Ba2 Ge1 In4 Sn3 in P$\bar{4}$m2; r2SCAN; ⟨V$_{Bader}$⟩(Ba): 30.4 Å³; ⟨V$_{Bader}$⟩(In): 28.2 Å³; ⟨V$_{Bader}$⟩(Sn): 34.1 Å³; ⟨V$_{Bader}$⟩(Ge): 30.1 Å³
Ir6 Ru1 Zn1 in P4/mmm; r2SCAN; ⟨V$_{Bader}$⟩(Ru): 12.2 Å³; ⟨V$_{Bader}$⟩(Ir): 15.1 Å³; ⟨V$_{Bader}$⟩(Zn): 9.4 Å³
Cu3 I1 Se1 in P1; r²SCAN+rVV10; ⟨V$_{Bader}$⟩(Cu): 13.2 Å³; ⟨V$_{Bader}$⟩(Se): 24.9 Å³; ⟨V$_{Bader}$⟩(I): 37.8 Å³
Cl5 Mn1 Np1 in C2/c; r²SCAN+U; ⟨V$_{Bader}$⟩(Mn): 14.3 Å³; ⟨V$_{Bader}$⟩(Np): 21.4 Å³; ⟨V$_{Bader}$⟩(Cl): 35.8 Å³
C$_{12}$H$_{8}$N$_{2}$O$_{6}$U in Cc; r²SCAN+rVV10; ⟨V$_{Bader}$⟩(N): 13.2 Å³; ⟨V$_{Bader}$⟩(H): 6.0 Å³; ⟨V$_{Bader}$⟩(U): 15.0 Å³; ⟨V$_{Bader}$⟩(C): 9.4 Å³; ⟨V$_{Bader}$⟩(O): 16.7 Å³
Ga2TiF6 in C2/m; r²SCAN+U+rVV10; ⟨V$_{Bader}$⟩(Ga): 22.4 Å³; ⟨V$_{Bader}$⟩(Ti): 6.5 Å³; ⟨V$_{Bader}$⟩(F): 14.1 Å³
Mo2Rh9Cu in P4/mmm; r2SCAN; ⟨V$_{Bader}$⟩(Mo): 12.3 Å³; ⟨V$_{Bader}$⟩(Rh): 14.5 Å³; ⟨V$_{Bader}$⟩(Cu): 10.9 Å³
K2LiAsBr6 in R-3; r²SCAN+rVV10; ⟨V$_{Bader}$⟩(K): 22.7 Å³; ⟨V$_{Bader}$⟩(Li): 3.9 Å³; ⟨V$_{Bader}$⟩(As): 15.5 Å³; ⟨V$_{Bader}$⟩(Br): 37.5 Å³
Ba2 Co1 O4 in Pnma; r²SCAN+U; ⟨V$_{Bader}$⟩(Ba): 23.6 Å³; ⟨V$_{Bader}$⟩(Co): 8.7 Å³; ⟨V$_{Bader}$⟩(O): 15.4 Å³
F6 Hg2 U1 in P$\bar{3}$1m; r²SCAN+rVV10; ⟨V$_{Bader}$⟩(Hg): 26.9 Å³; ⟨V$_{Bader}$⟩(U): 15.1 Å³; ⟨V$_{Bader}$⟩(F): 14.2 Å³
Pd1 Se3 Sn4 in Pm; r²SCAN+rVV10; ⟨V$_{Bader}$⟩(Pd): 23.6 Å³; ⟨V$_{Bader}$⟩(Sn): 22.8 Å³; ⟨V$_{Bader}$⟩(Se): 27.8 Å³
Al1 Pt4 Y1 in Cmmm; r2SCAN; ⟨V$_{Bader}$⟩(Y): 14.7 Å³; ⟨V$_{Bader}$⟩(Pt): 21.2 Å³; ⟨V$_{Bader}$⟩(Al): 5.4 Å³
Pt2 Sb1 Sn1 Sr1 in P2$_{1}$/m; r2SCAN; ⟨V$_{Bader}$⟩(Sr): 19.1 Å³; ⟨V$_{Bader}$⟩(Pt): 26.6 Å³; ⟨V$_{Bader}$⟩(Sn): 21.3 Å³; ⟨V$_{Bader}$⟩(Sb): 23.6 Å³
Na2 O6 Os1 Rb2 in C2/m; r2SCAN; ⟨V$_{Bader}$⟩(Rb): 24.3 Å³; ⟨V$_{Bader}$⟩(Na): 8.4 Å³; ⟨V$_{Bader}$⟩(Os): 8.9 Å³; ⟨V$_{Bader}$⟩(O): 16.3 Å³
C5H4INO in P21/c; r²SCAN+rVV10; ⟨V$_{Bader}$⟩(C): 10.5 Å³; ⟨V$_{Bader}$⟩(H): 5.3 Å³; ⟨V$_{Bader}$⟩(O): 19.2 Å³; ⟨V$_{Bader}$⟩(N): 13.3 Å³; ⟨V$_{Bader}$⟩(I): 44.4 Å³
NiAs in P-6m2; r2SCAN; ⟨V$_{Bader}$⟩(Ni): 11.3 Å³; ⟨V$_{Bader}$⟩(As): 17.4 Å³